Calculations on cubic TaKO3 with PBE0 yield a unit cell volume (Z = 1) of 63.40 Å³.
Calculations on CdZnO2 (P3m1) with AM05 yield a cell volume V of 56.15 Å³, a number of formula units Z of 1 and a volume per atom of 14.04 Å³.